Computed values

Crystal	Symmetry	Method	Result	observed
Rb2CdPuS4	P2/m	r²SCAN+rVV10	energy above hull 26 meV/atom; cohesive energy 3.82 eV/atom; density 5.13 g/cm³; formation energy with spin-orbit coupling -1.458 eV/atom	-
C14H9IN4O2	P2_1	r²SCAN+rVV10	energy above hull 423 meV/atom; cohesive energy 5.10 eV/atom; density 1.99 g/cm³; formation energy with spin-orbit coupling 0.074 eV/atom	-
V4OF11	P-1	r²SCAN+U	energy above hull 0.0 meV/atom; density 3.55 g/cm³	-
GeBr2	Cmce	r²SCAN+rVV10	energy above hull 20 meV/atom; cohesive energy 2.88 eV/atom; density 4.35 g/cm³	-
orthorhombic BaVS3	Cmc2_1	r2SCAN meta-GGA	energy above hull 15 meV/atom; cohesive energy 4.77 eV/atom; density 4.05 g/cm³	BaVS3 (hexagonal, P63/mmc): density = 4.28 g/cm³ (X-ray diffraction)
Rb3VF6	P-1	r²SCAN+U	energy above hull 0.0 meV/atom; density 3.78 g/cm³	-
BaMgCdBr6	P-31c	r²SCAN+rVV10	energy above hull 60 meV/atom; cohesive energy 3.30 eV/atom; density 4.25 g/cm³	-
NH4AlF4	P4_2/mbc	r²SCAN+rVV10	energy above hull 0.0 meV/atom; cohesive energy 4.32 eV/atom; density 2.53 g/cm³	-